Computed values

InGaZnO4 (P2/m), N on O's site next to a vacancy of O, an ordered alloy
functional: PBE0
(+1/+2) CTL above the VBM: 1.41 eV
(-1/+1) CTL above the VBM: 3.25 eV

Lu2O3(110) [Ia-3]/Sc2O3(110) [Ia-3] heterojunction
functional: r2SCAN+rVV10 with HSE06 band edges
valence-band offset (film minus the substrate): 0.00 eV
conduction-band offset (film minus the substrate): 0.03 eV

Sc3Co6In2Ga (#12)
functional: HSE06
mean density of states in a window of roughly ±0.4 eV centred on E_F: 0.220 states/eV per atom

a-Al0.7Mg0.3O1.35/GaN
functional: r2SCAN with hybrid band edges
remark: a learned potential made the glass
valence-band offset ΔE_v (hole barrier): 1.824 eV

Fe2TaSn (#225)
functional: r2SCAN
C11: 272 GPa
C12: 116 GPa
C44: 115 GPa

La8Zn2Al (#12)
functional: r2SCAN
imaginary part of the interband dielectric function at 0.5 eV: 96
imaginary part of the interband dielectric function at 0.75 eV: 69
imaginary part of the interband dielectric function at 1 eV: 53
imaginary part of the interband dielectric function at 1.25 eV: 43
imaginary part of the interband dielectric function at 1.5 eV: 34
imaginary part of the interband dielectric function at 2 eV: 24

PbLa2F8 (#12)
functional: r2SCAN
hull distance: 22 meV/atom
cohesive energy (E_coh): 5.56 eV atom⁻¹
ρ: 6.65 g/cc
SOC-corrected formation energy: -3.918 eV atom⁻¹

NbV2W (#123)
functional: r2SCAN
electronic density of states N(E_F) with SO coupling: 1.15 per eV per atom
cohesive energy E_c including the spin-orbit interaction: 5.81 eV atom⁻¹